First-principles data

With r2SCAN shifted to the HSE06 gap+SOC, we obtain for Na2TlBiSe4 in P2/m a long-wavelength index of refraction of 3.28, a high-frequency relative permittivity of 10.7, a refractive index at 589 nm of 3.61, a static electronic birefringence of 0.306, a birefringence Δn at 589 nm of 0.433 and a direct absorption onset at α = 1 μm⁻¹ of 1.13 eV.
With r²SCAN, we obtain for Au₇Ge₄Y₃ in No. 12 a N(EF) of 0.25 per eV per atom.
With HSE06, we obtain for the (101̄1) facet of PbSb2O6-type O₆Sb₂Sr in No. 162 (O termination above O and Sb, from the bulk band edges) a CBM depth below vacuum of 3.92 eV.
Calculations on Br₆InRb₂Sc in No. 148 with r2SCAN+rVV10 yield an effective hole mass parallel to the ab plane of 1.1 m_e and a hole eff. mass (c direction) of 1.2 m_e.